Calculated properties

wüstite (FeO) by CHGNet 0.3.0 (machine-learned potential) → unit cell volume 84.84 Å³, number of formula units Z 4, volume per atom 10.61 Å³
Ta2PdRh3Al2 (I4mm) by GGA-PBEsol → unit cell volume 229.9 Å³, number of formula units Z 2, volume per atom 14.37 Å³
CsNb<sub>2</sub>O<sub>4</sub>F<sub>3</sub> (Fmm2, #42) by r2SCAN+rVV10 → unit cell volume 556.0 Å³, number of formula units Z 4
InGaO3 (R3c) by GGA-PBE → unit cell volume (hexagonal axes, Z = 6) 344.2 Å³
sodium indium telluride NaInTe<sub>2</sub> (I4/mcm, #140) by HSE → unit cell volume (16 atoms) 506.1 Å³, volume per atom 31.63 Å³
Mo-Pb compound Mo<sub>3</sub>Pb (Pm-3n, #223) by r²SCAN → unit cell volume (8 atoms) 136.7 Å³
Zr2Pt3In2 (R-3m) by BEEF-vdW → unit cell volume (hexagonal axes) 439.0 Å³, number of formula units Z 3, volume per atom 20.90 Å³
silver nickel chloride AgNi<sub>2</sub>Cl<sub>6</sub> (C2/m, #12) by r²SCAN → unit cell volume (18 atoms) 399.8 Å³